Calculated properties

According to r2SCAN meta-GGA, Rb2RuF6 [P-3m1] has a volume of 16.2 Å³ per atom.
According to r2SCAN meta-GGA, Na2CdZrO4 [I-4, No. 82] has a volume of 16.1 Å³ per atom.
According to r2SCAN meta-GGA, KYIn2Cl6 [R3] (R3 order with 60% unlike pairs) has a volume of 33.2 Å³ per atom.
At the r2SCAN meta-GGA level, Hf2N [Pnnm, No. 58] shows a volume of 15.3 Å³ per atom.
According to r2SCAN+rVV10, La2GaAlBr2 [P3m1, No. 156] has a volume of 29.6 Å³ per atom.
At the r2SCAN meta-GGA level, TlErMo2O8 [P-3m1, No. 164] shows a volume of 19.2 Å³ per atom.
According to r2SCAN meta-GGA, Ti2Ir6B [P4/mmm, No. 123] has a volume of 13.8 Å³ per atom.
At the r2SCAN meta-GGA level, Cr6Ru [I4/mmm, No. 139] shows a volume of 12.9 Å³ per atom.